Calculated properties

1. Cu3 Ga2 O6 Sc1 in P6_3/mcm, hexagonal: r2SCAN+U mean atomic volume 12 A^3/atom
2. cadmium germanium phosphide chalcopyrite (001), a half layer of P termination above CdGe, from the bulk band edges: DFT-r2SCAN surface IP 5.5 eV
3. N1 Sn1 in P-62m, hexagonal: DFT-HSE06 lowest optical phonon frequency at Γ (imaginary shown as negative) 74.59 1/cm
4. Al5 Ga1 P6 in P31m, trigonal, uniaxial [11-20] strain of +1%: SevenNet-l3i5 (machine-learned potential) mean atomic volume 21 A^3/atom
5. Co1 Ge2 Ni9 in P4/mmm, tetragonal: DFT-r2SCAN μ_Co 2.13 μB
6. Li4La3Ge4 in Immm, neutral Ge vacancy, site 4i at 0 0 0.21, Ge-rich: DFT-r2SCAN ΔEf without atomic relaxation 2.23 eV
7. Al7 Ga1 O12 in R-3, rhombohedral, Cl_O, 18f position, fractional coordinates 0.0, 0.16, 0.25, synthesis conditions most favouring the defect: r2SCAN with HSE06 band edges formation energy in the +1 charge state with the Fermi level at the valence band maximum 0.37 eV, formation energy in the 0 charge state with the Fermi level at the valence band maximum 6.20 eV, formation energy in the -1 charge state with the Fermi level at the valence band maximum 12.94 eV, formation energy in the -2 charge state with the Fermi level at the valence band maximum 20.43 eV, formation energy in the -3 charge state with the Fermi level at the valence band maximum 27.79 eV
8. Ba3Sr3Zn2CdIn3 in Imm2: DFT-r2SCAN mean atomic volume 35 A^3/atom
9. Fe2 Mn3 Ni2 in Imm2, orthorhombic: DFT-HSE06 net spin moment 2.6 μB per atom
10. C6H2Cl4 in P2_1/c, monoclinic: MS-B86bl calculated smallest valence-to-conduction band gap at the same k-point 3.876 eV
11. WSi2(110)/SrBi2Ta2O9(100) stack: r2SCAN+rVV10 (remark: this method failed a lab check: work of separation) work of separation 1.80 J/m2
12. Fe13 Re3 (120) in Amm2, orthorhombic: DFT-r2SCAN surface energy 2.9 J/m2
13. K1 Rb1 Sb2 Zn2 in P-3m1, trigonal, T = 300 K: r2SCAN+rVV10 median mean free path of heat carriers 21 nm, v_median of heat-carrying phonons 2.1 km/s, median heat-carrier lifetime 11 ps
14. post-perovskite calcium iridate: DFT-r2SCAN mean phonon frequency ⟨ω⟩ for Ca atoms 217 1/cm, mean phonon frequency ⟨ω⟩ for Ir atoms 191 1/cm, mean phonon frequency ⟨ω⟩ for O atoms 452 1/cm
15. Hg1 Mg3 Te4 in Pm, monoclinic: DFT-PBEsol lowest optical phonon frequency at Γ (imaginary shown as negative) 23.43 1/cm
16. Pd9Ni2Au in P4/mmm, at 12 GPa: AM05+SOC electronic density of states near the Fermi level (within about 0.4 eV) 1.445 states/eV per atom, largest local magnetic moment (spin contribution) 0.772 μB, largest single-atom μ_orb (magnitude) 0.098 μB